PBEsol+DMFT gives AuRhScZn (Pmmm) an electronic heat capacity coefficient γ of 4.832 mJ/(mol K²).
PBEsol+DMFT gives Co4Si3Zn (R3) (-0.8% (0001) biaxial strain) an electronic heat capacity coefficient γ of 27.840 mJ/(mol K²).
PBEsol+DMFT predicts that ZrTa2Ru (P4mm) has an electronic heat capacity coefficient γ of 7.100 mJ/(mol K²).
PBEsol+DMFT predicts that CrHf2Mo3 (R-3m) has an electronic heat capacity coefficient γ of 8.574 mJ/(mol K²).
PBEsol+DMFT predicts that the (001) face of Ni4S (P-42_1c) (thickness t = 7.5 Å) has an electronic heat capacity coefficient γ of 76.20 mJ/(mol K²).
PBEsol+DMFT predicts that Ni2Y2Zn (Immm) (under +2.25% shear between [100] and [010]) has an electronic heat capacity coefficient γ of 8.890 mJ/(mol K²).
PBEsol+DMFT predicts that C3Ti2V (I4/mmm) has an electronic heat capacity coefficient γ of 5.652 mJ/(mol K²).
PBEsol+DMFT gives C3CrMoNW2 (P1) an electronic heat capacity coefficient γ of 4.600 mJ/(mol K²).
PBEsol+DMFT predicts that the (110) surface of VWFe2 (P4/mmm) (5.8 Å film) has an electronic heat capacity coefficient γ of 18.416 mJ/(mol K²).
PBEsol+DMFT gives Cu2Mo (I4/mmm) an electronic heat capacity coefficient γ of 5.205 mJ/(mol K²).
PBEsol+DMFT predicts that Co2Ni5Ru3 (R-3m) has an electronic heat capacity coefficient γ of 56.53 mJ/(mol K²).
PBEsol+DMFT predicts that the (100) face of Co2P2Y (P4/nmm) (thickness t = 5.8 Å) has an electronic heat capacity coefficient γ of 24.655 mJ/(mol K²).
PBEsol+DMFT predicts that Hf3TiN (Pm-3m) has an electronic heat capacity coefficient γ of 14.985 mJ/(mol K²).
In experiments on unstrained CoSi (P213), the Sommerfeld coefficient is 1.3 mJ/(mol K²). PBEsol+DMFT predicts that B2 cobalt monosilicide (CoSi) (-4.5% (001) biaxial strain) (remark: doubtful: differences from other cells or methods may come from unequal k-meshes, smearings or other settings) has an electronic heat capacity coefficient γ of 8.982 mJ/(mol K²).
PBEsol+DMFT gives TiZrV2Se8 (P2/m) (at 1 GPa) an electronic heat capacity coefficient γ of 45.12 mJ/(mol K²).
PBEsol+DMFT predicts that Te4Ti3 (C2/m) has an electronic heat capacity coefficient γ of 21.189 mJ/(mol K²).